{"formula": "tetragonal Sr₂RuSnO₆", "sg": "P4/mbm", "xc": "SevenNet-0 (machine-learned potential)", "volume of the conventional unit cell [Å³]": 263.7, "number of formula units Z": 2}
{"formula": "tetragonal Mg₂Zr₂Cd", "sg": "I4/mmm", "xc": "r2SCAN meta-GGA", "cell volume (Z = 2) [Å³]": 218.6}
{"formula": "trigonal Ca₃Au₄P₄", "sg": "P3̄m1", "xc": "r2SCAN+rVV10", "conventional cell volume (Z = 1) [Å³]": 222.4}
{"formula": "orthorhombic ZnInAsSe₃", "sg": "Pmn2₁", "xc": "r2SCAN+rVV10", "volume of the conventional unit cell [Å³]": 638.4, "number of formula units Z": 4, "volume per atom [Å³]": 26.60}
{"formula": "orthorhombic K₂Au₂Zr₂PN₃", "sg": "Fmm2", "xc": "PET-OMAD-S (machine-learned potential)", "volume of the unit cell (40 atoms) [Å³]": 953.0}
{"formula": "Ni2SeTe", "sg": "P-3m1", "xc": "PET-OMat-S (machine-learned potential)", "volume of the conventional unit cell (8 atoms) [Å³]": 135.7}
{"formula": "tetragonal Mg₄CoCu₃", "sg": "P4/mmm", "xc": "DFT-LDA", "volume of the unit cell (Z = 1) [Å³]": 110.7, "volume per atom [Å³]": 13.84}
{"formula": "tetragonal CsH", "sg": "I4₁md", "xc": "r2SCAN meta-GGA", "volume of the unit cell (8 atoms) [Å³]": 249.6}
{"formula": "hexagonal CrMoSe₂S₂", "sg": "P6̄m2", "xc": "r2SCAN+rVV10", "unit cell volume [Å³]": 114.0, "number of formula units Z": 1}
{"formula": "monoclinic Ni₂Hf₂Ti₃O₁₂", "sg": "Pc", "xc": "r2SCAN+U", "unit-cell volume (Z = 2) [Å³]": 417.6}
{"formula": "orthorhombic Mn₂Ni₅As₃", "sg": "Cmc2₁", "xc": "r2SCAN meta-GGA", "volume of the unit cell (Z = 4) [Å³]": 518.0, "volume per atom [Å³]": 12.95}
{"formula": "Mg4GeBr4", "sg": "P-43m", "xc": "DFT (PBE)", "volume of the conventional unit cell [Å³]": 280.2, "number of atoms in the cell": 9}
{"formula": "hexagonal Cd₄Te₃Se", "sg": "P6₃mc", "xc": "PET-OMat-S (machine-learned potential)", "unit cell volume [Å³]": 554.7, "number of formula units Z": 2}
{"formula": "Ca7Ni4Ge13", "sg": "P4/m", "xc": "r2SCAN meta-GGA", "cell volume [Å³]": 457.7, "number of atoms in the cell": 24}
{"formula": "hexagonal BaAuAs", "sg": "P6̄m2", "xc": "OFR2", "unit cell volume (3 atoms) [Å³]": 80.12}
{"formula": "tetragonal Ni₃HgAl₂", "sg": "P4/mmm", "xc": "r2SCAN meta-GGA", "volume of the conventional unit cell (Z = 1) [Å³]": 77.45, "volume per atom [Å³]": 12.91}